{"formula": "Fe3Si5", "sg": "P-4n2", "xc": "r²SCAN", "enthalpy of formation [eV atom⁻¹]": -0.13}
{"formula": "amorphous Ge5Se81S14", "xc": "r²SCAN", "remark": "a learned potential made the glass", "ε(0)": 8.200}
{"formula": "tetragonal Gd3InO", "sg": "P-4m2, no. 115", "xc": "HSE", "electronic density of states near the Fermi level (within about 0.4 eV) [states/eV per atom]": 0.453, "largest on-site spin moment [μB]": 7.131}
{"formula": "film of CoSi on InAlAs2(001)", "xc": "r²SCAN with HSE06 band edges", "remark": "this method failed a lab check: a barrier's change between two contacts on one III–V crystal; this method failed a lab check: a barrier's change between two nitrides or other such compounds on Si or Ge", "Φ_Bn [eV]": 0.683, "Φ_Bp [eV]": 0.677}